We ran DFT-r2SCAN on CuPdZr₂F₁₁ in C2/m and found that its electrons per atom (filled shells, F 2p) is 5.6 and its band centre from the Fermi level (filled shells, F 2p) is -6.26 eV.

When Mg₃Pd₃In in R3̄m is calculated with DFT-r2SCAN, the electrons per atom (filled shells, Pd 4d) is 9.6, the band centre from the Fermi level (filled shells, Pd 4d) is -3.48 eV, the electrons per atom (filled shells, In 5s) is 1.3, the band centre from the Fermi level (filled shells, In 5s) is -6.42 eV, the electrons per atom (filled shells, In 5p) is 2.8 and the band centre from the Fermi level (filled shells, In 5p) is -3.10 eV.

When C₁₄H₁₄O₄ in P1̄ is calculated with r2SCAN+rVV10, the electrons per atom (filled shells, C 2p) is 2.7, the band centre from the valence band top (filled shells, C 2p) is -5.48 eV, the electrons per atom (filled shells, H 1s) is 0.6, the band centre from the valence band top (filled shells, H 1s) is -6.01 eV, the electrons per atom (filled shells, O 2p) is 4.5 and the band centre from the valence band top (filled shells, O 2p) is -5.14 eV.

We ran r2SCAN+rVV10 on WMoSe2S2 in P3m1 and found that its electrons per atom (filled shells, W 5d) is 4.9, its band centre from the valence band top (filled shells, W 5d) is -3.52 eV, its electrons per atom (filled shells, Mo 4d) is 5.2, its band centre from the valence band top (filled shells, Mo 4d) is -3.40 eV, its electrons per atom (filled shells, Se 4p) is 4.2 and its band centre from the valence band top (filled shells, Se 4p) is -3.52 eV.

When SrCu₃P₂ in C2/m is calculated with DFT-r2SCAN, the electrons per atom (filled shells, Cu 3d) is 9.7, the band centre from the Fermi level (filled shells, Cu 3d) is -3.41 eV, the electrons per atom (filled shells, P 3p) is 4.3 and the band centre from the Fermi level (filled shells, P 3p) is -3.93 eV.

We ran DFT-r2SCAN on Hf₅FeSb₂ in I4/mcm and found that its electrons per atom (filled shells, Sb 5p) is 3.6 and its band centre from the Fermi level (filled shells, Sb 5p) is -3.95 eV.

When La₂CoPdO₆ in P2₁/c is calculated with r2SCAN+U, the electrons per atom (filled shells, La 5d) is 1.1, the band centre from the valence band top (filled shells, La 5d) is -3.28 eV, the electrons per atom (filled shells, La 4f) is 0.2, the band centre from the valence band top (filled shells, La 4f) is -2.31 eV, the electrons per atom (filled shells, Co 3d) is 7.1 and the band centre from the valence band top (filled shells, Co 3d) is -2.92 eV.

When HfRu₄Ga₃ in Pmmm is calculated with DFT-r2SCAN, the electrons per atom (filled shells, Ga 4p) is 2.1 and the band centre from the Fermi level (filled shells, Ga 4p) is -3.69 eV.

When BaRh₅Sb₃ in Cmcm is calculated with DFT-r2SCAN, the electrons per atom (filled shells, Sb 5p) is 3.4 and the band centre from the Fermi level (filled shells, Sb 5p) is -3.97 eV.

We ran r2SCAN+U on NaTiO₂ in C2/m and found that its electrons per atom (filled shells, Ti 3d) is 2.2, its band centre from the valence band top (filled shells, Ti 3d) is -3.36 eV, its electrons per atom (filled shells, O 2p) is 5.1 and its band centre from the valence band top (filled shells, O 2p) is -4.79 eV.

We ran r2SCAN+rVV10 on Mg₃Si₄O₁₀(O₂) in Cc and found that its electrons per atom (filled shells, Si 3p) is 0.9, its band centre from the valence band top (filled shells, Si 3p) is -5.09 eV, its electrons per atom (filled shells, O 2p) is 5.2 and its band centre from the valence band top (filled shells, O 2p) is -3.16 eV.

When Ba2NiIr3O12 in C2/m is calculated with r2SCAN+U, the electrons per atom (filled shells, O 2p) is 4.9 and the band centre from the Fermi level (filled shells, O 2p) is -3.72 eV.

When YCuAs₂ in P4/nmm is calculated with DFT-r2SCAN, the electrons per atom (filled shells, Y 4d) is 2.1, the electrons per atom (filled shells, Cu 3d) is 9.7, the band centre from the Fermi level (filled shells, Cu 3d) is -3.02 eV, the electrons per atom (filled shells, As 4s) is 1.6, the band centre from the Fermi level (filled shells, As 4s) is -11.09 eV and the electrons per atom (filled shells, As 4p) is 3.7.

We ran DFT-r2SCAN on BaCu₆Ge₂ in P4/mmm and found that its electrons per atom (filled shells, Ba 5p) is 6.0, its band centre from the Fermi level (filled shells, Ba 5p) is -13.65 eV, its electrons per atom (filled shells, Cu 3d) is 9.8, its band centre from the Fermi level (filled shells, Cu 3d) is -3.04 eV, its electrons per atom (filled shells, Ge 4s) is 1.7 and its band centre from the Fermi level (filled shells, Ge 4s) is -8.43 eV.

We ran DFT-r2SCAN on gamma-magnesium dihydride in Pbcn and found that its electrons per atom (filled shells, H 1s) is 1.7 and its band centre from the valence band top (filled shells, H 1s) is -1.97 eV.

When Ba₂ZnRhO₆ in Fm3̄m is calculated with DFT-r2SCAN, the electrons per atom (filled shells, O 2p) is 5.1 and the band centre from the valence band top (filled shells, O 2p) is -2.12 eV.